Simulation summary

Compound  Symmetry  Case  Method  Maximum power factor divided by relaxation time at 300 K [×10¹⁰ W/(m K² s)]  Maximum power factor divided by relaxation time at 600 K [×10¹⁰ W/(m K² s)]  Maximum power factor divided by relaxation time at 900 K [×10¹⁰ W/(m K² s)]
ScInF6  R-3  electrons  HSE06 with spin–orbit coupling  3.4  13  25